DFT results

tetragonal CaSnSe$_{2}$ [I4$_{1}$/amd, tetragonal]
functional: r2SCAN
volume of the unit cell (16 atoms): 431.0 Å³

cubic Pt$_{6}$Cu$_{2}$B [Fm$\bar{3}$m, cubic]
functional: r2SCAN
cell volume V (Z = 4): 506.2 Å³

cubic LiCaSb [F$\bar{4}$3m, cubic]
functional: r²SCAN+rVV10
cell volume V: 293.2 Å³
number of atoms in the cell: 12

tetragonal KLiO [I4/mmm, tetragonal]
functional: r²SCAN+rVV10
unit cell volume: 466.0 Å³
number of formula units Z: 8
volume per atom: 19.42 Å³

Al2Ge2O7 [P21/c]
functional: r2SCAN
unit cell volume (44 atoms): 493.7 Å³

tetragonal Ag$_{2}$ZnGeTe$_{4}$ [I$\bar{4}$, tetragonal]
functional: r2SCAN
unit cell volume (16 atoms): 488.6 Å³
volume per atom: 30.54 Å³

intermetallic SmAg2Zn [C2/c]
functional: MACE-MPA-0 (machine-learned potential)
unit cell volume: 336.3 Å³
number of atoms in the cell: 16
volume per atom: 21.02 Å³

rhombohedral Y$_{2}$ZrH$_{8}$ [R$\bar{3}$m, rhombohedral]
functional: r2SCAN
conventional cell volume (hexagonal axes): 312.5 Å³
number of formula units Z: 3
volume per atom: 9.470 Å³

RbKNb2O6 [P4/mmm]
functional: SevenNet-l3i5 (machine-learned potential)
conventional cell volume: 135.5 Å³
number of atoms in the cell: 10

tetragonal RaLaMn$_{2}$O$_{6}$ [P4/mmm, tetragonal]
functional: r2SCAN
cell volume V (10 atoms): 121.7 Å³

CrVMoO6 [P42nm]
functional: r²SCAN+U
cell volume: 185.8 Å³
number of formula units Z: 2
volume per atom: 10.32 Å³

antiperovskite La$_{3}$PbC
functional: r²SCAN+rVV10
volume of the unit cell (5 atoms): 141.9 Å³
volume per atom: 28.38 Å³